Simulation summary

Calculations on SrCuScSe3 (No. 63) with vdW-DF3-opt2 yield a magnetic moment of 0.00 μB/formula unit.
With GGA-PBEsol, we obtain for HfTi2O (Cmmm) a magnetic moment of 0.00 μB/formula unit.
Calculations on brezinaite (Cr3S4) with r²SCAN yield a magnetic moment of 0.00 μB/formula unit.
Calculations on KLiVF6 (F-43m) with PBE+U (remark: another spin order may be lower) yield a magnetic moment of 1.00 μB/formula unit.
With r²SCAN, we obtain for FeGaGe2 (No. 136) a magnetic moment of 1.9 μB/formula unit.
Calculations on Ca2Ag11Al6 (R-3m) with r²SCAN yield a magnetic moment of 0.00 μB/formula unit.
Calculations on InSiS3 (P-31m) with r2SCAN+rVV10 yield a magnetic moment of 0.00 μB/formula unit.
With TASK, we obtain for CaCoOS (Cmc21) a magnetic moment of 0.00 μB/formula unit.
Calculations on K3Mn2Cl7 (No. 139) with GGA-PBE (remark: other calculations of this phase find no net moment) yield a magnetic moment of 10.00 μB/formula unit.
With r²SCAN, we obtain for TcC (I41md) a magnetic moment of 0.00 μB/formula unit.
With r²SCAN, we obtain for LiGdCuI5 (No. 2) (remark: the magnetic order is undecided) a magnetic moment of 7.00 μB/formula unit.
With r2SCAN+U, we obtain for Cu5TaO6 (No. 2) a magnetic moment of 0.00 μB/formula unit.
Calculations on SrSiH2 (No. 11) with r2SCAN+rVV10 yield a magnetic moment of 0.00 μB/formula unit.
With r2SCAN+rVV10, we obtain for Hf2Br6Cl (No. 5) a magnetic moment of 0.00 μB/formula unit.
Calculations on IrTeCl (No. 31) with r2SCAN+D4 yield a magnetic moment of 0.00 μB/formula unit.
Calculations on GdTlS2 (No. 166) with TASK (remark: other calculations of this phase find no net moment) yield a magnetic moment of 7.0 μB/formula unit.